crystal & space group & functional & remark & result \\
\hline
orthorhombic YSc$_2$Au$_6$ & Immm, No. 71 & r2SCAN & - & unit cell volume 345.2 Å³; number of formula units Z 2; volume per atom 19.18 Å³ \\
tetragonal In$_5$PAs$_4$ & I$\bar{4}$m2, No. 119 & r2SCAN & - & unit cell volume 558.6 Å³; number of formula units Z 2 \\
orthorhombic Ga$_3$AlP$_2$As$_2$ & Amm2, No. 38 & MACE-MPA-0 (machine-learned potential) & - & unit cell volume 354.5 Å³; number of formula units Z 2 \\
tetragonal CuBiO$_2$ & P4mm, No. 99 & PBE+D3(BJ) & - & unit cell volume 56.25 Å³; number of formula units Z 1 \\
tetragonal SnGe$_2$O$_6$ & P4$_2$/mnm, No. 136 & PBEsol & - & unit cell volume 185.6 Å³; number of atoms in the cell 18; volume per atom 10.31 Å³ \\
orthorhombic Mo$_2$Au & Fmmm, No. 69 & vdW-DF-cx & - & unit cell volume 191.2 Å³; number of atoms in the cell 12 \\
orthorhombic IrGe & Pnma, No. 62 & SevenNet-0 (machine-learned potential) & - & unit cell volume (Z = 4) 127.0 Å³; volume per atom 15.87 Å³ \\
orthorhombic CsMnUS$_3$ & Cmcm, No. 63 & r²SCAN+rVV10 & - & unit cell volume (24 atoms) 656.4 Å³; volume per atom 27.35 Å³ \\
monoclinic ScGaN$_2$ & Cm, No. 8 & PET-OMat-S (machine-learned potential) & - & unit cell volume 313.7 Å³; number of formula units Z 6 \\
monoclinic ZrNbNi$_2$ & Pm, No. 6 & PBEsol & - & unit cell volume 60.52 Å³; number of atoms in the cell 4; volume per atom 15.13 Å³ \\
Si2GeO6 & C2 & PBEsol & - & unit cell volume 235.5 Å³; number of atoms in the cell 18 \\
orthorhombic KTlGaAlSe$_4$ & I222, No. 23 & HSE06 & - & unit cell volume (Z = 2) 428.2 Å³; volume per atom 26.76 Å³ \\
MgMnSSe & Pmm2 & PET-OMat-S (machine-learned potential) & not the ground state & unit cell volume (4 atoms) 97.20 Å³ \\
CaRuIrB2 & I-4m2 & r2SCAN & - & unit cell volume 154.2 Å³; number of atoms in the cell 10 \\
cubic Ba$_2$RuFeO$_6$ & Fm$\bar{3}$m, No. 225 & r2SCAN & doubtful & unit cell volume (Z = 4) 521.6 Å³; volume per atom 13.04 Å³ \\
orthorhombic Ba$_2$HgAsBi & Cmc2$_1$, No. 36 & r2SCAN & - & unit cell volume 722.2 Å³; number of atoms in the cell 20; volume per atom 36.11 Å³ \\